Computed values

r2SCAN predicts that NiHfP (P-6m2, hexagonal) has an energy of formation of -1.16 eV/atom. MACE-MPA-0+D3(BJ) (machine-learned potential) predicts that C10H18Br2N4Se2Sn (P-1, triclinic) has an energy of formation of -0.22 eV/atom.